Simulation summary

| formula | symmetry | system | theory | result |
|---|---|---|---|---|
| WCoGe | Pnma, no. 62 | - | DFT-PBEsol | mean atomic volume 13.1 Å3/atom |
| gold (001)/titanium dioxide (110) (brookite structure) stack | - | - | r²SCAN+rVV10 | separation between the metal and substrate slabs 2.12 angstrom |
| Sr2YGeSe5 | Cmc21, no. 36 | - | r²SCAN+rVV10 | EFG tensor eigenvalue V_zz for Y 3.43 ×10²¹ V/m²; asymmetry parameter η of the Y EFG tensor 0.74; EFG tensor eigenvalue V_zz for Ge -8.17 ×10²¹ V/m²; asymmetry parameter η of the Ge EFG tensor 0.82; magnitude of C_Q(Ge) 38.7 MHz; highest Ge NQR frequency 6.09 MHz |
| SrZn | Pm-3m, no. 221 | - | DFT (r2SCAN) | formation enthalpy -0.16 eV/atom |
| RhPtAgIn | F-43m, no. 216 | - | DFT (r2SCAN) | mean net atomic charge of Rh from Bader analysis -0.29 e; mean net atomic charge of Pt from Bader analysis -0.67 e; mean net atomic charge of Ag from Bader analysis 0.11 e; mean net atomic charge of In from Bader analysis 0.86 e |
| NaAg3ZrTe4 | P-43m, no. 215 | - | DFT (r2SCAN) | static dielectric constant 7.3 |
| In3AlAs2Sb2 | Cmm2 | -0.5% uniaxial strain along [010] | hybrid DFT (HSE06) | lowest optical phonon frequency at Γ (imaginary shown as negative) 47.42 cm^-1 |
| Mg3Pd2PtGa3 | P-62m, no. 189 | - | DFT (r2SCAN) | imaginary part of the interband dielectric function at 0.5 eV 183; imaginary part of the interband dielectric function at 0.75 eV 85; imaginary part of the interband dielectric function at 1 eV 53; imaginary part of the interband dielectric function at 1.25 eV 44; imaginary part of the interband dielectric function at 1.5 eV 33; imaginary part of the interband dielectric function at 2 eV 17 |
| TiTaW2 | F-43m, no. 216 | - | HISS+SOC | density of states N(E) averaged over approximately E_F ± 0.2 eV 0.901 states/eV per atom; average electron speed at the Fermi level 5.560 10⁵ m/s |
| YCuW2O8 | P-1, no. 2 | holes | HSE06 + SOC | 600 K Seebeck coefficient when doped to 1e+18 carriers per cubic centimeter 737 μV/K; 600 K Seebeck coefficient when doped to 1e+19 carriers per cubic centimeter 539 μV/K; 600 K Seebeck coefficient when doped to 1e+20 carriers per cubic centimeter 342 μV/K; 600 K Seebeck coefficient when doped to 1e+21 carriers per cubic centimeter 154 μV/K |
| Zr4N2O5 | I4cm, no. 108 | +1% (110) biaxial strain | DFT-PBEsol | strain energy per atom 2.843 meV atom⁻¹; average in-plane normal stress (+ tensile, − compressive) 3.819 GPa |
| Sr4Bi6O19 | I23, no. 197 | - | DFT (r2SCAN) | energy separation ΔE to the next valence band 0.00 eV |